First-principles data

According to PBEsol, SnHf<sub>10</sub>O<sub>21</sub> [P-1] has a total spin moment per formula unit of 0.00 μB.

According to r²SCAN, RuRh7Ga8 [Pm-3m] has a total spin moment per formula unit of 0.00 μB.

According to r2SCAN+rVV10, Pd<sub>2</sub>AsI<sub>2</sub> [R3m] has a total spin moment per formula unit of 0.00 μB.

According to r²SCAN, SnZnLa [P6<sub>3</sub>/mmc] has a total spin moment per formula unit of 0.00 μB.

At the r2SCAN+D4 level, Sc2TaS6 [R-3] shows a total spin moment per formula unit of 0.00 μB.

According to r2SCAN+D4, S<sub>4</sub>F<sub>5</sub>N<sub>3</sub> [P1] has a total spin moment per formula unit of 0.00 μB.

At the r2SCAN+rVV10 level, Cu<sub>3</sub>RuTi<sub>6</sub> [P4mm] shows a total spin moment per formula unit of 0.00 μB.

At the r²SCAN level, Fe<sub>3</sub>CrSc<sub>2</sub> [P6<sub>3</sub>/mmc] shows a total spin moment per formula unit of 2.83 μB.

At the PBEsol level, V<sub>2</sub>Zn<sub>3</sub>CaO<sub>8</sub> [R-3m] (remark: another spin order may be lower) shows a total spin moment per formula unit of 2.00 μB.

According to r²SCAN, Sc4GeSiN [Cmcm] has a total spin moment per formula unit of 0.70 μB.

According to r2SCAN+rVV10, LiMgGa2 [I4/mmm] has a total spin moment per formula unit of 0.00 μB.

According to r²SCAN, In<sub>2</sub>Sr<sub>3</sub>P<sub>4</sub> [Pnnm] has a total spin moment per formula unit of 0.00 μB.